DFT results

Within DFT-r2SCAN, La2RuCu3Ge4 [P-4m2] is found to have an occupation n_3d per Cu atom of 9.7, a centre of gravity of the occupied Cu 3d states with respect to the Fermi energy of -3.57 eV, an occupation n_4s per Ge atom of 1.4, a centre of gravity of the occupied Ge 4s states with respect to the Fermi energy of -8.80 eV, an occupation n_4p per Ge atom of 3.0 and a centre of gravity of the occupied Ge 4p states with respect to the Fermi energy of -3.18 eV.
Within DFT-r2SCAN, Zr₂Au₃ [I4/mmm] is found to have an occupation n_4d per Zr atom of 3.1, a centre of gravity of the occupied Zr 4d states with respect to the Fermi energy of -2.59 eV, an occupation n_5d per Au atom of 9.5 and a centre of gravity of the occupied Au 5d states with respect to the Fermi energy of -5.25 eV.
Within DFT-r2SCAN, Hf₂Ti₄In₂N [I4/mmm] is found to have an occupation n_5p per In atom of 2.6, a centre of gravity of the occupied In 5p states with respect to the Fermi energy of -2.44 eV, an occupation n_2p per N atom of 4.2 and a centre of gravity of the occupied N 2p states with respect to the Fermi energy of -5.13 eV.
Within r²SCAN+rVV10, Ru₂I₅Br [Amm2] is found to have an occupation n_4d per Ru atom of 7.0, a centre of gravity of the occupied Ru 4d states with respect to the Fermi energy of -2.36 eV, an occupation n_5p per I atom of 5.1, a centre of gravity of the occupied I 5p states with respect to the Fermi energy of -2.77 eV, an occupation n_4p per Br atom of 5.2 and a centre of gravity of the occupied Br 4p states with respect to the Fermi energy of -3.52 eV.